Task: estimate the DFT-HSE06 result for AsCd2P3Si2 (space group C2).
Answer: theoretical Eg (direct) 1.91 eV

Task: estimate the DFT-r2SCAN result for AgBa2Mg3Sn4 (space group P-4m2).
Answer: minimum magnesium–tin bond distance d_min 2.82 Å, minimum silver–tin bond distance d_min 2.90 Å and minimum barium–tin bond distance d_min 3.70 Å

Q: What does DFT-r2SCAN give for Ag2BiSbSe4 (space group Imma)?
A: The theoretical Eg (direct) is 1.18 eV and the theoretical E_gap with SO coupling is 0.31 eV.

Task: estimate the DFT-r2SCAN result for MnUSe3 (space group Cmcm).
Answer: electric field gradient Vzz at Mn -3.29 ×10²¹ V/m², asymmetry parameter of the electric field gradient at Mn 0.00, Mn quadrupolar coupling magnitude 26.3 MHz and highest pure quadrupole resonance frequency of manganese 7.89 MHz

Q: What does DFT-HSE06 give for the vacancy-Ti pair (Va_Mg–Ti_Mg) in magnesium oxide (MgO) (space group Fm-3m)?
A: The net spin moment at charge +2 is 2 μB, the net spin moment at charge +1 is 1 μB, the net spin moment at charge 0 is 0 μB, the net spin moment at charge -1 is 1 μB and the net spin moment at charge -2 is 2 μB.

Q: What does DFT-r2SCAN give for Au2CuMg (space group P4/mmm)?
A: The electric field gradient Vzz at Mg is -0.19 ×10²¹ V/m², the asymmetry parameter of the electric field gradient at Mg is 0.00, the Mg quadrupolar coupling magnitude is 0.905 MHz, the highest pure quadrupole resonance frequency of magnesium is 0.272 MHz, the electric field gradient Vzz at Cu is -1.19 ×10²¹ V/m² and the asymmetry parameter of the electric field gradient at Cu is 0.00.

Task: estimate the DFT-r2SCAN result for Bi4MgO8 (space group P-1).
Answer: electron effective mass me* (41° off the b-axis) 0.42 m0, electron m* at 27° relative to the a axis 0.82 m0 and electron mass 7° off the ab-plane normal 5.0 m0

Q: What does r2SCAN+rVV10 give for the Pt (111)/BeSiN2 (010) interface, lattice match 3?
A: The shortest film–substrate distance is 2.09 Å and the interface dipole barrier is 0.856 eV.

Q: What does DFT-HSE06 give for CrCs2F6Tl (space group Fm-3m)?
A: The magnitude of the largest Cr magnetic moment within atomic spheres is 2.44 μB.

Q: What does DFT-r2SCAN give for SrCa2Cu (space group P4mm) (on the lattice of SrCa2Au)?
A: The ρph(300 K) in the ab plane is 24.22 micro-ohm cm, the phonon-limited resistivity along the c axis at room temperature is 19.83 micro-ohm cm, the λe-ph is 0.260 and the electron MFP at room temperature is 10.06 nm.

Task: estimate the GAM result for the (100) surface of U2Pd2Sn (space group P4/mbm) (7.4 Å film).
Answer: workfunction 3.16 eV

Q: What does DFT-r2SCAN give for Cu2La3Zn3 (space group Cmcm)?
A: The average Bader volume of La is 24.9 Å³, the average Bader volume of Cu is 19.5 Å³ and the average Bader volume of Zn is 21.5 Å³.

Q: What does r2SCAN+U give for Ba3Br2Fe2O5 (space group I213)?
A: The E_hull is 0.0 meV/atom and the calculated density is 4.93 g/cm³.

Q: What does DFT-r2SCAN give for a neutral vacant Rh site (Va_Rh) in Rh8ScY3 (space group R3m) (Rh-rich growth, Wyckoff site 9b at x = 0.17, y = 0.83, z = 0.4)?
A: The defect formation energy is 2.35 eV.

Task: estimate the optPBE-vdW result for Cu3S2SbTe2 (space group Cmm2).
Answer: density of states N(E) averaged over approximately EF ± 0.4 eV 0.571 states/eV per atom and enthalpy of mixing ΔH_mix from the P-43m end members Cu3SbS4 and Cu3SbTe4 34.60 meV/atom

Task: estimate the r2SCAN+U result for MoO6TaZn2 (space group P21/m).
Answer: average spin moment per Mo atom including induced moments 3 μB

Q: What does DFT-r2SCAN give for La3P5Ti (space group P63/mcm)?
A: The elastic constant C11 is 136 GPa, the elastic constant C12 is 54.2 GPa, the elastic constant C13 is 51.5 GPa, the elastic constant C33 is 127 GPa and the elastic constant C44 is 52.9 GPa.

Q: What does DFT (LDA) give for RbAgC2 (space group P4/mmm)?
A: The isotropic shear modulus μ (Hill approximation) is 16.03 GPa, the Hill Young's modulus EH is 41.80 GPa, the elastic modulus C11 is 30.01 GPa, the elastic modulus C12 is 19.26 GPa and the elastic modulus C13 is 1.77 GPa.

Q: What does DFT-r2SCAN give for CrFeV2 (space group C2)?
A: The density of states N(E) averaged over approximately EF ± 0.4 eV is 0.842 states/eV per atom and the highest zone-center phonon frequency of the computed cell is 337.9 1/cm.

Task: estimate the DFT-r2SCAN result for C3TaTiW (space group Cmcm).
Answer: ΔEf -0.62 eV per atom

Q: What does DFT-HSE06 give for a vacant Ag site (Va_Ag) in AgGaS3Zn (space group Cm) (remark: further charges may be stable)?
A: The E(1+/1-) - E_VBM is 0.10 eV and the E_CBM - E(1+/1-) is 1.83 eV.

Task: estimate the evGW0@PBEsol result for Al2Ga3P4Sb (space group Imm2) ((001)-plane biaxial strain: +4.5%).
Answer: theoretical bandgap energy 1.16 eV

Q: What does r2SCAN+rVV10 give for AsClS2Sr4 (space group I4/mmm)?
A: The ΔEf is -2.24 eV per atom.

Q: What does MACE-MPA-0+D3(BJ) (machine-learned potential) give for CuNbO3 (space group C2/m)?
A: The lowest optical phonon frequency at Γ (imaginary shown as negative) is 41.58 1/cm.